| compound | symmetry | theory | volume of the conventional unit cell (hexagonal axes, 60 atoms) [Å³] | volume per atom [Å³] |
|---|---|---|---|---|
| Y3Ni3Cd2N2 | R-3m | GGA-PBEsol | 968.1 | 16.14 |